Computed values

| crystal | space group | case | functional | result | measured |
|---|---|---|---|---|---|
| SrAlGe | P6₃/mmc, hexagonal | - | GGA-PBEsol | magnetization M 0.00 μB per atom | - |
| (PH₄)(PF₃)₂(PO₂F₂) | P2, monoclinic | - | r²SCAN+rVV10 | density ρ 1.92 g/cm³; energy above the convex hull of competing phases 80 meV atom⁻¹; E_coh per atom 3.85 eV atom⁻¹ | - |
| TlCl | Fm3̄m, cubic | on the lattice of CsCl | PBE0 | calculated VBM–CBM gap 4.43 eV | unstrained TlCl (CsCl structure, Pm-3m): band gap = 3.25 eV (4.2 K, indirect, X6+ to R6-) |
| Mn₂CrBrCl₅ | Cm, monoclinic | - | r²SCAN+U+rVV10 | density ρ 3.27 g/cm³; energy above the convex hull of competing phases 15 meV atom⁻¹ | - |